DFT results

LDA+SOC gives MgScTi (I4mm) a unit-cell volume (Z = 2) of 118.1 Å³.
DFT-r2SCAN predicts that NaPdPtO4 (Imma) has a unit-cell volume (Z = 4) of 357.3 Å³ and a volume per atom of 12.76 Å³.
DFT-r2SCAN gives LaIrIn (P-62m) a unit-cell volume (9 atoms) of 209.4 Å³.
DFT-PBEsol predicts that Fe2P2O7 (P2_1/c) has a unit-cell volume (44 atoms) of 489.2 Å³ and a volume per atom of 11.12 Å³.
DFT-r2SCAN gives sellaite (MgF2) a unit-cell volume of 65.10 Å³, a number of formula units Z of 2 and a volume per atom of 10.85 Å³.
r2SCAN+U gives Ni2MoO5 (P-1) a unit-cell volume (Z = 2) of 186.9 Å³.
DFT-HSE06 predicts that Mo2WRh5 (Amm2) has a unit-cell volume of 224.6 Å³, a number of atoms in the cell of 16 and a volume per atom of 14.04 Å³.
r2SCAN+rVV10 predicts that CsAlH (R-3m) has a unit-cell volume (hexagonal axes, Z = 6) of 483.1 Å³.
r2SCAN+U gives Sr2Ni(SeO3)3 (P-1) a unit-cell volume of 450.0 Å³ and a number of formula units Z of 2.
DFT-r2SCAN predicts that MnCoP2 (P2_1/m) has a unit-cell volume of 93.20 Å³ and a number of formula units Z of 2.
DFT (LDA) predicts that Ru2CoNiAl4 (R-3m) has a unit-cell volume (hexagonal axes) of 289.5 Å³ and a number of atoms in the cell of 24.
MACE-MPA-0 (machine-learned potential) predicts that Sc4AsO4 (I4/m) has a unit-cell volume of 243.0 Å³, a number of atoms in the cell of 18 and a volume per atom of 13.50 Å³.
DFT-r2SCAN predicts that Ta2W9N18 (P-62m) has a unit-cell volume of 308.9 Å³ and a number of formula units Z of 1.
r2SCAN+D3(BJ) gives MgTiN2 (R-3m) a unit-cell volume (hexagonal axes) of 115.6 Å³, a number of formula units Z of 3 and a volume per atom of 9.634 Å³.
EAM (force field) gives Ta4Co7Cu (C2/m) a unit-cell volume (Z = 2) of 313.4 Å³ and a volume per atom of 13.06 Å³.
DFT-PBEsol gives La2Pt5Si2 (P4/mmm) a unit-cell volume (9 atoms) of 163.2 Å³.
DFT-r2SCAN gives CaY7N8 (Fm-3m) a unit-cell volume (Z = 4) of 942.1 Å³.
r2SCAN+U predicts that MnVSiO4 (Imma) has a unit-cell volume of 286.2 Å³ and a number of formula units Z of 4.
DFT-r2SCAN gives GeO2 (Pbcn) a unit-cell volume (Z = 8) of 220.8 Å³.
EAM (force field) gives Ag3CuAl2 (P3m1) a unit-cell volume of 97.73 Å³ and a number of atoms in the cell of 6.
r2SCAN+rVV10 predicts that C2O2N2Br2 (P2_1/c) has a unit-cell volume (32 atoms) of 544.6 Å³.
DFT-r2SCAN gives Pd5Mn2Sb (I4/mmm) (remark: not the ground state) a unit-cell volume (Z = 2) of 250.2 Å³.
r2SCAN+rVV10 predicts that Heusler Rh2MnGe (Fm-3m) has a unit-cell volume of 217.8 Å³, a number of formula units Z of 4 and a volume per atom of 13.61 Å³.
DFT-PBEsol gives CdZn5Se6 (P-4m2) a unit-cell volume (12 atoms) of 278.8 Å³ and a volume per atom of 23.24 Å³.